Calculated properties

We ran HSE06 hybrid DFT on neutral Vac_Co in Rh₇Co in Fm-3m, cubic (32 atoms per supercell) (remark: not the ground state; doubtful) and found that its M_tot per cell is 13.03 μ_B.